Task: estimate the r²SCAN+rVV10 with HSE06 band edges result for RhSi(100) (P213) deposited on GeSe(100) (Pnma) (remark: this method failed a lab check: a barrier's change between two metals on one substrate).
Answer: electron barrier height 0.716 eV and hole barrier height 0.615 eV

Task: estimate the r²SCAN with HSE06 band edges result for the InGaP2(110)–Zr interface (remark: this method failed a lab check: a barrier's change between two contacts on one III–V crystal; this method failed a lab check: a barrier's change between two nitrides or other such compounds on Si or Ge).
Answer: electron barrier height 0.861 eV and hole barrier height 0.873 eV

Q: What does r²SCAN with HSE06 band edges give for the CdS(10-10)–Ca5Sb3 interface (remark: this method failed its lab check)?
A: The electron barrier height is -0.25 eV and the hole barrier height is 2.41 eV.

Task: estimate the r²SCAN+rVV10 with HSE06 band edges result for Ti(10-11) (P63/mmc) deposited on BiOCl(001) (P4/nmm) (remark: this method failed a lab check: a barrier's change between two metals on one substrate).
Answer: electron barrier height 2.08 eV and hole barrier height 1.29 eV

Task: estimate the r²SCAN with HSE06 band edges result for Nb3Au on ZnTe(110) (remark: this method failed its lab check).
Answer: electron barrier height 0.95 eV and hole barrier height 1.01 eV

Q: What does r²SCAN with hybrid band edges give for amorphous Hf0.6Zr0.4O2 on 4H-SiC (remark: a learned potential made the glass; this method failed a lab check: barrier for electrons)?
A: The conduction band offset (CBO, barrier for electrons) is 0.579 eV.

Task: estimate the r²SCAN+rVV10 with HSE06 band edges result for Ir(001) on ZrO2(−111) (baddeleyite structure).
Answer: electron barrier height 2.20 eV

Q: What does r²SCAN+rVV10 with HSE06 band edges give for WC(10-10) (P-6m2) deposited on GaGeTe(0001) (R-3m) (remark: this method failed a lab check: a barrier's change between two metals on one substrate)?
A: The electron barrier height is 0.954 eV and the hole barrier height is -0.150 eV.

Q: What does r²SCAN+rVV10 with HSE06 band edges give for YSi2(101) (I41/amd) deposited on HfZrO4(110) (P-1) [baddeleyite (110)] (remark: this method failed a lab check: a barrier's change between two metals on one substrate)?
A: The electron barrier height is 1.11 eV and the hole barrier height is 4.25 eV.

Q: What does r²SCAN with HSE06 band edges give for the ZnO(10-10)–NbNi3 interface (remark: this method failed its lab check)?
A: The electron barrier height is -0.11 eV and the hole barrier height is 2.61 eV.

Q: What does r²SCAN+rVV10 with HSE06 band edges give for MoSi2(001) (I4/mmm) deposited on B(01-12) (R-3m) (remark: this method failed a lab check: a barrier's change between two metals on one substrate)?
A: The electron barrier height is 1.56 eV and the hole barrier height is 0.49 eV.

Task: estimate the r²SCAN with hybrid band edges result for Si with an a-Mg0.7Hf0.3O1.3 overlayer (remark: a learned potential made the glass; this method failed its lab check).
Answer: conduction band offset (CBO, barrier for electrons) 1.671 eV and valence band offset (VBO, barrier for holes) 3.21 eV

Q: What does r²SCAN+rVV10 with HSE06 band edges give for IrO2(110) (P42/mnm) deposited on SrIn2O4(001) (Pnma) (remark: this method failed a lab check: a barrier's change between two metals on one substrate)?
A: The electron barrier height is 1.17 eV and the hole barrier height is 2.32 eV.

Q: What does r²SCAN+rVV10 with HSE06 band edges give for ScPt(110) (Pm-3m) deposited on SrZrN2(10-14) (R-3m) (remark: this method failed a lab check: a barrier's change between two metals on one substrate)?
A: The electron barrier height is -0.27 eV and the hole barrier height is 1.42 eV.

Q: What does r²SCAN+rVV10 with HSE06 band edges give for thortveitite-type Sc2Si2O7(111) covered by Co(0001)?
A: The electron barrier height is 2.48 eV.

Q: What does r²SCAN+rVV10 with HSE06 band edges give for Sr-terminated orthorhombic perovskite-type SrHfO3(010) covered by NiAl(110)?
A: The electron barrier height is 2.50 eV.

Task: estimate the r²SCAN+rVV10 with HSE06 band edges result for 1L-GeSe supported on W(110) (remark: the sheet didn't stay whole; this method failed a lab check: a barrier's change between two contacts, against spectra).
Answer: electron barrier height 0.841 eV and hole barrier height 1.03 eV

Task: estimate the r²SCAN+rVV10 with HSE06 band edges result for TaAs(001) (I41md) deposited on ZnAs2(100) (P21/c) (remark: this method failed a lab check: a barrier's change between two metals on one substrate).
Answer: electron barrier height 0.832 eV and hole barrier height 0.0477 eV

Q: What does r²SCAN with HSE06 band edges give for PtZn on AlGaAs2(001) (remark: this method failed its lab check)?
A: The electron barrier height is 0.87 eV and the hole barrier height is 0.86 eV.

Task: estimate the r²SCAN with HSE06 band edges result for the CdSe(10-10)–C49-TiSi2 interface (remark: this method failed a lab check: a barrier's change between two contacts on one III–V crystal; this method failed a lab check: a barrier's change between two nitrides or other such compounds on Si or Ge).
Answer: electron barrier height -0.0433 eV and hole barrier height 1.46 eV

Task: estimate the r²SCAN+rVV10 with HSE06 band edges result for wurtzite-type BeO(10−10) covered by Ba(110).
Answer: electron barrier height 3.55 eV

Q: What does r²SCAN with HSE06 band edges give for Ti3Cu4 on AlN(10-10) (remark: this method failed its lab check)?
A: The electron barrier height is 2.37 eV and the hole barrier height is 3.24 eV.

Task: estimate the r²SCAN+rVV10 with HSE06 band edges result for Al(111) (Fm-3m) deposited on K2Te(111) (Fm-3m) (remark: this method failed a lab check: a barrier's change between two metals on one substrate).
Answer: electron barrier height 1.14 eV and hole barrier height 1.64 eV

Q: What does r²SCAN with hybrid band edges give for 4H-SiC with an a-BO0.33N0.78 overlayer (remark: a learned potential made the glass; this method failed a lab check: barrier for electrons)?
A: The conduction band offset (CBO, barrier for electrons) is 2.566 eV.